Simulation summary

Within r2SCAN+rVV10 shifted to the HSE06 gap, orthorhombic MnYKSe<sub>3</sub> [Cmcm, no. 63] is found to have a RI (long-wavelength limit) of 2.30, an optical dielectric constant of 5.28, a refractive index at 589 nm of 2.45, a birefringence in the long-wavelength limit of 0.182, a birefringence (λ = 589 nm) of 0.262 and an Abbe no. of 10.

Within DFT-r2SCAN, monoclinic Rb<sub>2</sub>Se<sub>2</sub>O<sub>7</sub> [C2/c, no. 15] is found to have a Pugh's ratio B/G of 2.14, a speed of longitudinal sound waves of 3.14 km/s, a transverse acoustic velocity of 1.69 km/s, an average sound velocity of 1.88 km/s, a Debye temperature (Θ<sub>D</sub>) of 213 K and a theoretical minimum κ<sub>L</sub> of 0.52 W/(m K).

hexagonal AlNaAsH [P6<sub>3</sub>mc, no. 186] (pressurized to 12 GPa) was studied in DFT-HSE06 (remark: without LO-TO splitting), where its top zone-centre optical mode equals 1842 cm-1.

Within DFT-r2SCAN, orthorhombic PdRh<sub>5</sub>Mn<sub>6</sub> [Cmmm, no. 65] is found to have a magnetization M of 0.00 μ_B/atom.

Within DFT-r2SCAN, monoclinic Ta<sub>2</sub>ZnO<sub>6</sub> [C2/m, no. 12] is found to have a bulk modulus B of 130 GPa.

InAl2NP2 [P3m1] was studied in r2SCAN-L, where its computed bandgap energy equals 0.00 eV.

hexagonal GaSc<sub>2</sub>C [P6<sub>3</sub>/mmc, no. 194] was studied in DFT-r2SCAN, where its bulk modulus B equals 93 GPa.

Within r2SCAN+rVV10, SnP2S6 [R3] is found to have a monolayer electron affinity of 4.78 eV, a layer thickness d (between outermost atomic centres) of 3.31 angstrom, a monolayer strain on release from the crystal of 0.2 %, a centre-to-centre layer separation in the crystal of 6.49 angstrom and a shortest interlayer contact of 3.75 angstrom.